DFT results

PbSiN2 (I-42d) by SCAN+rVV10 -> unit cell volume (Z = 4) 215.1 Å³
TlBPAs (R3m) by PET-OMAD-S (machine-learned potential) -> unit cell volume (hexagonal axes) 236.7 Å³, number of formula units Z 3